orthorhombic tetraindium triselenide (In₄Se₃) (Pnnm)
functional: HSE06
enthalpy of formation: -0.5 eV atom⁻¹

cubic InRhNbLi (F4̄3m)
functional: PET-OMat-S (machine-learned potential)
enthalpy of formation: -0.4 eV atom⁻¹